Simulation summary

formula, symmetry, case, functional, Sommerfeld coefficient [mJ/(mol K²)]
W2MoAl, P42/mmc, -, PBEsol+DMFT, 4.048
MnFe3Pt2Al6, I4mm, -, PBEsol+DMFT, 64.21
A15 Mo3Al, Pm-3n, -, PBEsol+DMFT, 4.216
HfNbAg, P4/nmm, "(100) facet, d_slab = 5.1 Å", PBEsol+DMFT, 8.901
HfNbCSe, P-6m2, -, PBEsol+DMFT, 3.376
TiIr, P4/mmm, +5.4% shear strain between [001] and [100], PBEsol+DMFT, 5.346
Pt4AgPdGe2, Cm, -, PBEsol+DMFT, 6.960
MgLaNi2As2, P-3m1, -, PBEsol+DMFT, 8.520
CrTiWN3, P3m1, -, PBEsol+DMFT, 11.244
Fe2PtAl3, P4/mmm, -2% [100] uniaxial strain, PBEsol+DMFT, 18.660
Sc2TiIr3, P2/m, -, PBEsol+DMFT, 5.706
WPd3, Pmmn, "(100) facet, d_slab = 4.5 Å", PBEsol+DMFT, 8.192
TiTaNiAl5, P4/mmm, -, PBEsol+DMFT, 33.080
MgRuIrGe, F-43m, -, PBEsol+DMFT, 2.928
VMo8, I4/mmm, -, PBEsol+DMFT, 12.996
NiCo6Ge, P-6m2, +1.5% (0001) biaxial strain, PBEsol+DMFT, 97.84